[HSE06+D3] AlInSi2O6 in P312 (remark: doubtful: the cell is unstable against strain in DFT): elastic tensor component C11 = 271.0 GPa, elastic tensor component C12 = 103.2 GPa, elastic tensor component C13 = -0.21 GPa, elastic tensor component C33 = 12.37 GPa, elastic tensor component C44 = -8.45 GPa
[PET-OMAD-S+D3(BJ) (machine-learned potential)] Ag3AuS2 (silver gold sulfide) in R32: elastic tensor component C11 = 94.11 GPa, elastic tensor component C12 = 82.01 GPa, elastic tensor component C13 = 41.63 GPa, elastic tensor component C33 = 83.65 GPa, elastic tensor component C44 = -2.47 GPa
[MACE-MPA-0 (machine-learned potential)] NaKSeS in P3m1 (remark: doubtful: the cell is unstable against strain in DFT): elastic tensor component C11 = 37.97 GPa, elastic tensor component C12 = 23.84 GPa, elastic tensor component C13 = 0.24 GPa, elastic tensor component C33 = 53.25 GPa, elastic tensor component C44 = -0.29 GPa
[r2SCAN] SiB6 in Pm-3m (remark: from a calculation that gave no moduli): elastic tensor component C11 = 418 GPa, elastic tensor component C12 = 22.7 GPa, elastic tensor component C13 = 22.7 GPa, elastic tensor component C33 = 418 GPa, elastic tensor component C44 = -13.1 GPa, elastic tensor component C66 = -13.1 GPa